Computed values

| formula | symmetry | functional | result |
|---|---|---|---|
| BN(110) (zinc blende structure) with a W(110) overlayer | - | r²SCAN+rVV10 | metal–substrate distance 1.90 Å |
| Ti3CoIr2Ga2Al | Amm2 | DFT-r2SCAN | closest Co–Al contact distance 2.43 Å; closest Co–Ga contact distance 2.44 Å; closest Ir–Al contact distance 2.59 Å; closest Ti–Ir contact distance 2.66 Å; closest Ti–Co contact distance 2.67 Å |